crystal; space group; theory; remark; result
Ti6Ru3Os3AsP5; P31m; r2SCAN meta-GGA; -; net magnetic moment 0.00 μB/formula unit
ScRhNi₂; P4/mmm; r2SCAN+rVV10; -; net moment per formula unit 1.12 μB
RaMnSbF; P4/nmm; r2SCAN meta-GGA; not the ground state; total magnetic moment per formula unit 4.58 μB
Pb₂CoVO₅; Pnma; r2SCAN+U; -; total magnetic moment 0.00 μB/formula unit
CuZnScS3; R3m; r2SCAN meta-GGA; -; total spin moment 0.00 μB/formula unit
Fe₅GaSn₂; Cmmm; BEEF-vdW; another spin order may be lower; net moment 10.22 μB/formula unit
URe2B2C; Immm; r2SCAN meta-GGA; -; total magnetic moment per formula unit 0.00 μB
Mg₃Cd₂S₅; C2; r2SCANh; -; net magnetic moment 0.00 μB/formula unit
TiPt₂Se₄Te₂; P-3m1; GGA-PBEsol; -; net magnetic moment 0.12 μB per formula unit
SbOCl2; Fddd; HSE06+D3; -; net magnetic moment 0.00 μB per formula unit
monoclinic CuF2; P21/c; OFR2; in its own antiferromagnetic order; magnetic moment per formula unit 0.00 μB
palladium sesquioxide (Pd₂O₃); C2/m; r2SCAN meta-GGA; -; net magnetic moment 0.00 μB per formula unit
HfZrFe₄; P-3m1; r2SCAN meta-GGA; another spin order may be lower; total spin moment per formula unit 7.36 μB
AuAsTe₄; P2/m; GGA-PBEsol; -; magnetic moment 0.00 μB per formula unit
EuHCl; P4/nmm; PBEsol+SOC; -; total spin moment 7.0 μB per formula unit
niobium subnitride (Nb₂N); P-3m1; r2SCAN meta-GGA; -; magnetic moment 0.00 μB/formula unit
Eu2ScSbO6; Fm-3m; r2SCAN meta-GGA; -; net magnetisation per formula unit 14.0 μB
Mg₂Zr₃; I4/mmm; r2SCAN meta-GGA; -; net magnetic moment 0.00 μB/formula unit
K₆O₃Cl; P2₁/m; r2SCAN+rVV10; -; magnetic moment 1.0 μB/formula unit
VMn₂GeC; Cmcm; r2SCAN meta-GGA; -; magnetic moment 4.93 μB/formula unit
NiTa2F12; P-1; HSE06 hybrid DFT; -; total spin moment 2.00 μB/formula unit
NaCr₃Fe₂O₈; R-3m; r2SCAN meta-GGA; another spin order may be lower; total spin moment per formula unit 0.99 μB
PdNi₂; Fmmm; rMS-RPBEl; another spin order may be lower; total magnetic moment per formula unit 1.71 μB
KIr₄Si₄; P4/mmm; r2SCAN meta-GGA; -; total magnetic moment 0.00 μB per formula unit
TiAg; Fd-3m; AM05; another spin order may be lower; total spin moment 0.79 μB per formula unit
BaMgFe₄O₇; Cc; HSE06 hybrid DFT; -; net magnetisation 8.00 μB per formula unit
BePtS2; P-4m2; r2SCAN meta-GGA; -; magnetic moment 0.00 μB per formula unit
Lu₂Cu₃AlS₆; P31m; r2SCAN meta-GGA; -; magnetic moment per formula unit 0.00 μB
gadolinium(III) chloride (GdCl₃); C2/m; r2SCAN+rVV10; -; total magnetic moment 0.00 μB/formula unit
TlTeI₃; P2₁/c; HSEsol; -; total spin moment 0.00 μB/formula unit
CoAg₂Cu₂; Fmmm; GGA-PBEsol; another spin order may be lower; total spin moment 1.56 μB per formula unit
hexagonal chromium(I) hydride; -; B3LYP; in its own antiferromagnetic order; magnetic moment 0.00 μB per formula unit